Computed values

In4NSb3 (Amm2)
functional: DFT-HSE06
cell volume (Z = 2): 467.5 Å³

Ca$_{2}$MgPd$_{2}$ (Immm, #71)
functional: DFT-r2SCAN
cell volume: 226.5 Å³
number of atoms in the cell: 10

HfRu (R$\bar{3}$m, #166)
functional: DFT-PBEsol
cell volume (hexagonal axes): 98.50 Å³
number of formula units Z: 3
volume per atom: 16.42 Å³

HfNi$_{2}$Al$_{5}$ (I4/mmm, #139)
functional: r²SCAN+rVV10
cell volume (Z = 2): 227.0 Å³